HSE06 gives HfInPd$_{2}$ (space group #123) a minimum optical phonon frequency ω$_{min}$ at the Γ point (imaginary modes negative) of 82.36 cm⁻¹.
PBEsol gives Ga$_{3}$P$_{2}$Sb (space group #119) (+0.8% (001) biaxial strain) a minimum optical phonon frequency ω$_{min}$ at the Γ point (imaginary modes negative) of 61.75 cm⁻¹, an average κ$_{L}$ at 300 K of 22.12 W/(m K), a phonon thermal conductivity κ$_{ph}$ in the plane normal to c at 300 K of 25.59 W/(m K) and an average κ$_{L}$ at 300 K (isotopically pure) of 22.92 W/(m K).
PET-OMat-S (machine-learned potential) gives InPt$_{3}$Sc$_{4}$ (space group #166) a minimum optical phonon frequency ω$_{min}$ at the Γ point (imaginary modes negative) of -27.06 cm⁻¹.
r2SCAN gives V5Fe (space group P4/mmm) (on the lattice of Ta5Fe) (remark: doubtful) a minimum optical phonon frequency ω$_{min}$ at the Γ point (imaginary modes negative) of 55.08 cm⁻¹.
PET-OMAD-S+D3(BJ) (machine-learned potential) predicts that Mg2CdZnTe4 (space group Amm2) has a minimum optical phonon frequency ω$_{min}$ at the Γ point (imaginary modes negative) of 22.52 cm⁻¹, an average κ$_{L}$ at 300 K of 3.762 W/(m K) and an average κ$_{L}$ at 300 K (isotopically pure) of 3.836 W/(m K).
PBEsol gives La2TeS (space group R3m) a minimum optical phonon frequency ω$_{min}$ at the Γ point (imaginary modes negative) of 106.8 cm⁻¹.
HSE06 predicts that Al$_{4}$NAs$_{3}$ (space group #38) (+3% (010) biaxial strain) has a minimum optical phonon frequency ω$_{min}$ at the Γ point (imaginary modes negative) of -163.5 cm⁻¹.
PBEsol predicts that BaSrMgTe3 (space group Cmcm) (on the lattice of BaCaMgTe3) has a minimum optical phonon frequency ω$_{min}$ at the Γ point (imaginary modes negative) of 18.45 cm⁻¹, an ε$_{∞}$ (isotropic average) of 6.980 and a static refractive index n(0) averaged over directions of 2.642.
MACE-MPA-0 (machine-learned potential) gives Rh4As4Se3S (space group Cm) a minimum optical phonon frequency ω$_{min}$ at the Γ point (imaginary modes negative) of 115.3 cm⁻¹.
EAM (force field) gives Mo$_{3}$Ta$_{2}$Ti (space group #35) a minimum optical phonon frequency ω$_{min}$ at the Γ point (imaginary modes negative) of 44.68 cm⁻¹.
PBEsol gives Cu$_{2}$InPd$_{3}$ (space group #164) a minimum optical phonon frequency ω$_{min}$ at the Γ point (imaginary modes negative) of 58.35 cm⁻¹, an ab-plane electron-phonon resistivity at 300 K of 7.408 μΩ cm, a c-axis electron-phonon resistivity at 300 K of 6.795 μΩ cm, an electron-phonon mass enhancement parameter λ of 0.216 and an electronic mean free path at T = 300 K of 16.19 nm.
PET-OMat-S (machine-learned potential) predicts that LaCuC2 (space group Cmcm) has a minimum optical phonon frequency ω$_{min}$ at the Γ point (imaginary modes negative) of -209.0 cm⁻¹.
MACE-MPA-0+D3(BJ) (machine-learned potential) gives ThCu$_{2}$Br$_{6}$ (space group #162) a minimum optical phonon frequency ω$_{min}$ at the Γ point (imaginary modes negative) of -40.13 cm⁻¹.
HSE06 predicts that SnAuCo (space group #139) has a minimum optical phonon frequency ω$_{min}$ at the Γ point (imaginary modes negative) of 67.93 cm⁻¹.
PBEsol gives Al$_{5}$Hf (space group #65) (uniaxially strained by +2% along [001]) a minimum optical phonon frequency ω$_{min}$ at the Γ point (imaginary modes negative) of 155.4 cm⁻¹.
PBEsol gives Cu$_{2}$SiSeS$_{3}$ (space group #1) a minimum optical phonon frequency ω$_{min}$ at the Γ point (imaginary modes negative) of 84.42 cm⁻¹.